First-principles data

Task: estimate the r2SCAN with spin–orbit coupling result for InAsSe in #62 (remark: The undoped crystal's own electrons and holes change the coefficient by 10 μV/K or more up to 10¹⁸ per cm³ at 900 K, and the second set's often at heavier doping and lower temperature too. Those values hang on the gap, and on giving electrons and holes the same relaxation time. r2SCAN usually makes a gap too narrow. HSE06 gives these bands a gap of 1.22 eV).
Answer: ratio of electrical conductivity to relaxation time at 600 K without doping 0.0010 ×10¹⁸ per Ω m s and ratio of electrical conductivity to relaxation time at 900 K without doping 0.038 ×10¹⁸ per Ω m s